When ordered In$_{0.4}$Al$_{0.6}$As in Cmc2$_{1}$, No. 36 is calculated with r²SCANh, the computed bandgap energy is 2.08 eV. We ran r²SCAN+rVV10 on ordered HgTe$_{0.5}$S$_{0.5}$ in I$\bar{4}$2d, No. 122 and found that its d$_{NN}$(Hg–S) is 2.57 angstrom and its d$_{NN}$(Hg–Te) is 2.82 angstrom. When Ni$_{6}$P$_{5}$Zr$_{3}$ in Pmmn, No. 59 is calculated with DFT (r2SCAN), the electronic DOS at the Fermi energy is 0.44 per eV per atom. We ran r²SCAN+rVV10 on Ba$_{2}$Bi$_{2}$Sn in Immm, No. 71 and found that its net magnetization is 0.00 μ_B/atom. We ran PET-OMat-S (machine-learned potential) on AsPd$_{5}$Tl in P4/mmm, No. 123 and found that its min. optical phonon freq. at Γ (imag. as negative) is 77.15 1/cm. When GdRbS$_{4}$ in P4/nbm, No. 125 is calculated with r²SCAN+rVV10, the formation energy from the elements is -1.44 eV per atom. We ran DFT (r2SCAN) on Ge on Al's site next to interstitial N in wurtzite AlN in P63mc and found that its E$_{b}$ (positive if bound) for (Ge$_\text{Al}$-N$_\text{i}$)[+2] from Ge$_\text{Al}$[+1] + N$_\text{i}$[+1] is -0.82 eV, its E$_{b}$ (positive if bound) for (Ge$_\text{Al}$-N$_\text{i}$)[+1] from Ge$_\text{Al}$[+1] + N$_\text{i}$[0] is 0.04 eV, its E$_{b}$ (positive if bound) for (Ge$_\text{Al}$-N$_\text{i}$)[0] from Ge$_\text{Al}$[+1] + N$_\text{i}$[-1] is 0.82 eV and its E$_{b}$ (positive if bound) for (Ge$_\text{Al}$-N$_\text{i}$)[-2] from Ge$_\text{Al}$[-1] + N$_\text{i}$[-1] is 1.34 eV. We ran DFT (r2SCAN) on sulfur at the nitrogen position in cubic BN (remark: at or just beyond a band edge in HSE06) and found that its charge-state transition level (+1/-1) referenced to the VBM is 5.27 eV. When n-type carriers in O$_{14}$Tl$_{3}$V$_{5}$ in P31m, No. 157 is calculated with r²SCAN + spin-orbit coupling, the maximum power factor per unit relaxation time (PF/τ) at room temperature is 18 ×10¹⁰ W/(m K² s), the maximum power factor per unit relaxation time (PF/τ) at 600 K is 25 ×10¹⁰ W/(m K² s) and the maximum power factor per unit relaxation time (PF/τ) at 900 K is 23 ×10¹⁰ W/(m K² s). We ran DFT (r2SCAN) on the (101) surface of LuZn2 in Imma (ending in 2 Zn over Lu) and found that its mean in-plane tensile surface stress is 1.1 N/m. When ZrAuIn in F-43m is calculated with DFT (r2SCAN), the mean on-site interatomic force constant (IFC) for Zr is 157 N/m, the mean on-site interatomic force constant (IFC) for Au is 165 N/m and the mean on-site interatomic force constant (IFC) for In is 127 N/m. When a tantalum monovacancy in titanite-type AlCaO$_{5}$Ta is calculated with r²SCAN with HSE06 band edges, the unpaired-spin count for q = -5 is 0.00.